[r2SCAN] monoclinic HfO2, Sc–vacancy complex (Sc_{Hf}–V_{O}): complex binding energy for Sc_{Hf}⁻ + V_{O}²⁺ -> (Sc_{Hf}–V_{O})⁺ (positive means attraction) = 0.88 eV, complex binding energy for Sc_{Hf}⁻ + V_{O}⁺ -> (Sc_{Hf}–V_{O})⁰ (positive means attraction) = 0.50 eV, complex binding energy for Sc_{Hf}⁻ + V_{O}⁰ -> (Sc_{Hf}–V_{O})⁻ (positive means attraction) = 0.01 eV, complex binding energy for Sc_{Hf}⁻ + V_{O}⁻ -> (Sc_{Hf}–V_{O})²⁻ (positive means attraction) = -0.22 eV